crystal & symmetry & functional & result \\
\hline
Bi$_{2}$O$_{2}$(TeO$_{3}$) & #39 & r²SCAN+rVV10 & depth of the electron polaron state below the conduction band minimum 0.76 eV; energy gain on self-trapping of an excess electron 0.02 eV; energy gain from electron self-localization on a metal or metalloid atom 0.02 eV \\
Ba$_{2}$Hf$_{7}$O$_{16}$ & #148 & r2SCAN & depth of the electron polaron state below the conduction band minimum 1.21 eV; energy gain on self-trapping of an excess electron 0.10 eV; E$_{CBM}$ − E$_{level}$ for an electron self-trapped on hafnium 1.21 eV \\
scheelite-type CaMoO4 & I41/a & r2SCAN & depth of the electron polaron state below the conduction band minimum 1.69 eV; energy gain on self-trapping of an excess electron 0.71 eV; energy gain from electron self-localization on a metal or metalloid atom 0.71 eV \\